compound & symmetry & case & functional & result \\
\hline
Ag4(SO4)Te & P213 & - & DFT (r2SCAN) & C$_{11}$ 67.2 GPa; C$_{12}$ 32.1 GPa; C$_{44}$ 15.0 GPa \\
BaPd2Sn2 & C2/m & +0.8% uniaxial strain along [100] & MACE-MPA-0 (machine-learned potential) & lowest ω$_{opt}$(Γ) (< 0 if imaginary) 57.31 cm-1 \\